PBEsol+DMFT run on Ti2Co4CuRh (space group P4/mmm), 1 + 1 superlattice finished: electronic specific heat coefficient Cel/T = 29.384 mJ/(mol K²)
PBEsol+DMFT run on intermetallic V2Co2PtNi3 (space group I4mm) finished: electronic specific heat coefficient Cel/T = 97.20 mJ/(mol K²)
r2SCAN meta-GGA run on SrAg2Ge2 (space group I4/mmm) finished: 50 K vibrational entropy = 32.5 J/(mol K), 100 K vibrational entropy = 87.5 J/(mol K), 200 K vibrational entropy = 163.0 J/(mol K), 298 K vibrational entropy = 210.5 J/(mol K), 600 K vibrational entropy = 296.5 J/(mol K), 1000 K vibrational entropy = 360.0 J/(mol K)
DFT (PBEsol) run on A15 Mo3Ga finished: directionally averaged linear coefficient of thermal expansion (CTE) at 300 K = 6.248 10⁻⁶/K, Grüneisen parameter at 300 K = 1.791, Cp(300 K) = 94.24 J/(mol K), entropy S at T = 298.15 K = 112.48 J/(mol K)